{"compound": "Mn2IrRh2PtAl2", "space_group": "I-4", "method": "DFT (LDA)", "remark": "doubtful: it includes the strain energy of another functional's geometry", "energy per atom referenced to the P-4m2-ordered phase with 100% unlike pairs [meV/atom]": 11.01}